{"compound": "tetragonal Sc-Ru-Zn compound Sc2RuZn4", "space_group": "P4/nmm, no. 129", "system": "yttrium at the scandium position (10-fold site), 1 of 8 replaced", "method": "DFT-HSE06", "energy of substitution [eV]": 0.74}
{"compound": "orthorhombic ZnSrOSe", "space_group": "Pnma, no. 62", "method": "r2SCAN shifted to the HSE06 gap", "E_onset (direct absorption, α = 1/μm) [eV]": 3.26, "calculated absorption onset energy minus bandgap [eV]": 0.07, "E_onset (direct absorption, α = 10/μm) [eV]": 4.28, "direct-transition absorption coefficient α(589 nm) [per μm]": 0.00, "photovoltaic efficiency limit of a 0.5 μm film from direct optical transitions [%]": 2.4}
{"compound": "Na2Cu(SO4)2·2H2O", "space_group": "P21/c", "method": "DFT-r2SCAN", "magnetization [T]": 0.061}
{"compound": "orthorhombic tantalum niobium vanadium nitride TaNb2VN4", "space_group": "Pmm2, no. 25", "method": "DFT-HSE06", "calculated electronic band gap [eV]": 0.00}
{"compound": "tetragonal Zr-In compound Zr4In", "space_group": "I4/m, no. 87", "method": "DFT-HSE06", "average volume per atom [Å^3/atom]": 22.8}
{"compound": "cubic europium iridium germanide Eu3Ir4Ge4", "space_group": "I-43m, no. 217", "method": "DFT-r2SCAN", "stiffness coefficient c11 [GPa]": 204, "stiffness coefficient c12 [GPa]": 95.4, "stiffness coefficient c44 [GPa]": 49.6}
{"compound": "trigonal zinc niobium fluoride ZnNbF6", "space_group": "P312, no. 149", "system": "neutral native niobium interstitial, 24-atom supercell, elemental reference states", "method": "DFT-PBEsol", "E_f [eV]": 1.09}
{"compound": "rhombohedral aluminum sulfide Al2S3", "space_group": "R-3c, no. 167", "method": "DFT-r2SCAN", "minimum aluminum–sulfur bond distance d_min [Å]": 2.38}
{"compound": "monoclinic Zr-Ti-Mn compound ZrTi2Mn9", "space_group": "C2/m, no. 12", "method": "DFT-r2SCAN", "N_4d(E_F) of Zr in states/(eV·Zr atom)": 0.59, "N_3d(E_F) of Ti in states/(eV·Ti atom)": 0.76, "N_3d(E_F) of Mn in states/(eV·Mn atom)": 0.45}
{"compound": "antiperovskite Sc3InN", "space_group": "Pm-3m", "system": "+0.5% uniaxial strain along [001]", "method": "AM05", "electronic density of states near the Fermi level (within about 0.2 eV) [states/eV per atom]": 0.489}
{"compound": "Pd2AuZn3", "space_group": "P4/mmm", "system": "+1% biaxial strain in the (001) plane", "method": "PET-OMAD-S (machine-learned potential)", "lowest ω_opt(Γ) (< 0 if imaginary) [cm-1]": 62.67}
{"compound": "rhombohedral PbGe3Te4", "space_group": "R3m, no. 160", "system": "under 1 GPa", "method": "PBEsol0", "calculated E_g^dir [eV]": 1.711, "median optical transition energy [eV]": 3.199}